DFT results

At the DFT (r2SCAN) level, a rhombohedral ScInO₃(011̄2) slab in R3̄, No. 148 (terminated by 2 O, with ScIn beneath) shows a calculated gap at face of 3.35 eV.
According to DFT (r2SCAN), monoclinic BaGe₇N₁₀ in Pc, No. 7 has an energy above hull of 29 meV/atom, a cohesive energy of 4.57 eV/atom and a density of 5.21 g/cm³.
At the DFT (r2SCAN) level, hexagonal Sc₂MgZnGa₂ in P6̄m2, No. 187 shows a plasma frequency of 3.54 eV, a rms Fermi velocity of 3.51 ×10⁵ m/s, a resistivity times mean free path of 16.9 ×10⁻¹⁶ Ω m², a lowest plasma frequency of 2.86 eV, a highest plasma frequency of 3.83 eV and a resistivity times mean free path along best axis of 15.8 ×10⁻¹⁶ Ω m².
At the DFT (PBEsol) level, cubic ZnPb₃Se₄ in Pm3̄m, No. 221 shows a volume of 26.3 Å³ per atom.
At the DFT (PBEsol) level, hexagonal MgTl₂P₂ in P6₃/mmc, No. 194 shows a formation energy of -0.05 eV per atom.
At the DFT (r2SCAN) level, orthorhombic InAlPAs in Pmm2, No. 25 (+3% biaxial strain in the (001) plane, other dimensions held) shows an energy relative to the unstrained cell of 20.76 meV/atom and a mean in-plane stress, positive in tension of 4.329 GPa.
According to r²SCAN+rVV10 with HSE06 band edges, silica(110) (I4̄2d)/tetragonal zirconia(001) has a valence offset (film less substrate) of -0.80 eV and a conduction offset (film less substrate) of 1.34 eV.
At the r²SCAN + spin-orbit coupling level, monoclinic FrNbS₄ in C2/c, No. 15 shows a valence spin splitting of 0.00 meV, a valence spin splitting coefficient α of 0.00 eV Å, a conduction spin splitting of 0.00 meV and a conduction spin splitting coefficient α of 0.00 eV Å.
According to r²SCAN+rVV10, amorphous Ge41Sb25Se34 (remark: a learned potential made the glass; this method failed its lab check; its conductivities tend to be low) has a Allen-Feldman thermal conductivity (600 K) of 0.181 W/(m K).
At the r²SCAN + spin-orbit coupling level, triclinic C₁₀H₁₅Cl in P1̄, No. 2 shows a r2SCAN gap with the coupling of 5.64 eV.
According to hybrid DFT (HSE06), monoclinic KCoMnCl₅ in C2/c, No. 15 has a sizes of the largest moments within atomic spheres (Mn) of 4.43 μB and a sizes of the largest moments within atomic spheres (Co) of 2.60 μB.
At the r²SCAN+U level, monoclinic Li₃FeO₄ in P2/c, No. 13 shows an electron effective mass of 6.90 electron masses.
At the DFT (r2SCAN) level, orthorhombic TiNi₆Al₆ in Immm, No. 71 shows a log moment slope with log volume of 2.47 and a hydrostatic bulk modulus of 161 GPa.
At the r²SCAN+U level, BiNiPaO6 in P312 shows an electron density of states mass of 2.2 m_e, an effective density of conduction states at 300 K of 8.1e+19 per cm³, a distance to the next conduction band of its spin of 0.48 eV, a hole mass of 7.0 m_e, a hole density of states mass of 14 m_e and an effective density of valence states at 300 K of 1.3e+21 per cm³.
At the DFT (r2SCAN) level, hexagonal PbTaSe₂ in P6̄m2, No. 187 shows a field gradient Vzz (Se) of 0.58 ×10²¹ V/m² and a field gradient's asymmetry (Se) of 0.00.
According to r²SCAN with HSE06 band edges, TaIr/SiGe(001) (remark: this method failed its lab check) has an electron barrier of 0.69 eV and a hole barrier of 0.34 eV.
According to r²SCAN+rVV10, orthorhombic Rb₂NiAs₂ in Cmcm, No. 63 has an elastic constant (C11) of 41.6 GPa, an elastic constant (C12) of 15.4 GPa, an elastic constant (C13) of 9.7 GPa, an elastic constant (C22) of 31.8 GPa, an elastic constant (C23) of 25.2 GPa and an elastic constant (C33) of 52.7 GPa.
At the DFT (r2SCAN) level, orthorhombic SrB₄O₇ in Pmn2₁, No. 31 (remark: signs depend on the cell's orientation) shows a Pockels coefficient (r13) of -0.83 pm/V, a Pockels coefficient (r51) of -0.58 pm/V, a Pockels coefficient (r23) of -0.51 pm/V, a Pockels coefficient (r42) of -0.35 pm/V and a Pockels coefficient (r33) of 0.20 pm/V.
According to hybrid DFT (HSE06), a hexagonal Sc₆RuGe₂(101̄0) slab in P6̄2m, No. 189 (6.2 Å film) (remark: doubtful: it includes the strain energy of another functional's geometry) has a surface energy of 1.29 J/m².
According to DFT (r2SCAN), orthorhombic BaSrPtAg in Amm2, No. 38 has a states at Fermi level with spin-orbit coupling of 0.46 per eV per atom.
According to HSE06 + spin-orbit coupling, monoclinic CuCd₂GaS₄ in Cm, No. 8 has a undoped Seebeck coefficient (best conducting, 600 K) of -354 μV/K, a undoped Seebeck coefficient (best conducting, 900 K) of -262 μV/K, a undoped Seebeck coefficient (second, 600 K) of -862 μV/K, a undoped Seebeck coefficient (second, 900 K) of -596 μV/K, a undoped Seebeck coefficient (third, 600 K) of -933 μV/K and a undoped Seebeck coefficient (third, 900 K) of -594 μV/K.
According to DFT (r2SCAN), CsReF6 in R-3 has a nearest neighbours (Re–F) of 1.89 Å and a nearest neighbours (Cs–F) of 3.12 Å.
According to r²SCAN with HSE06 band edges, a Li-for-Ca substitution in monoclinic Ca₂B₆O₁₁ in P2₁/c, No. 14 (site 4e at 0.42 0.16 0.64) (remark: further charges may be stable) has a zero phonon line (electron capture at charge 0) of 5.79 eV, a relaxation energy (electron capture at charge 0) of 1.46 eV, a mean phonon energy (electron capture at charge 0) of 110 meV, a lower bound on the Huang Rhys factor (electron capture at charge 0) of 13.3, a classical barrier to nonradiative capture (electron capture at charge 0) of 3.21 eV and an emission peak if radiative (electron capture at charge 0) of 4.33 eV.
At the hybrid DFT (HSE06) level, a Hf-for-Y substitution (site 2 of 2) in monoclinic Y₃Zn₂Ga₄ in C2/m, No. 12 (1 in 9) shows a density of states within about 0.4 eV of the Fermi level of 0.373 states/eV per atom.